## LaRuP (P213)
r2SCAN results
average partial charge on lanthanum by Bader partitioning: 1.50 e
average partial charge on ruthenium by Bader partitioning: -0.66 e
average partial charge on phosphorus by Bader partitioning: -0.84 e

## Hf5Si3 on Si(110), with segregated Li
r2SCAN with HSE06 band edges results
remark: this method failed its lab check
Schottky barrier Φ_n: 0.56 eV
Schottky barrier Φ_p: 0.56 eV

## NaBeVO4 (I-4)
r2SCAN results
ab-plane hole mass: 7.9 m0
hole effective mass along the c axis: 12 m0

## TaNiTe2 (P3m1)
HSE06 results
calculated bandgap energy: 0.00 eV